Simulation summary

rhombohedral InBiNi2O6 [R3] / r2SCAN / unit-cell volume (hexagonal axes) 323.9 Å³ / number of formula units Z 3 / volume per atom 10.80 Å³